Calculations on Sc₅AgGa₄ intermetallic (space group No. 123) with DFT (r2SCAN) yield a modulus of rigidity of 37.5 GPa, a tensile modulus of 98.0 GPa, a Poisson's ratio ν of 0.31, a theoretical density of 5.37 g/cm³, a bulk modulus (K) of 85.1 GPa and a universal anisotropy index A^U of 3.6.
With DFT (PBEsol), we obtain for Ba3BeO3(O2) (space group P21) a modulus of rigidity of 23 GPa and a tensile modulus of 60 GPa.